Simulation summary

Calculations on the VPd₂–O-terminated diamond(100) interface with r²SCAN with HSE06 band edges (remark: this method failed its lab check) yield an electron Schottky barrier of 3.06 eV and a hole Schottky barrier of 2.24 eV.